{"formula": "Zr3Nb2Pt", "sg": "No. 65", "xc": "GGA-PBEsol", "cell volume V [Å³]": 226.0, "number of atoms in the cell": 12}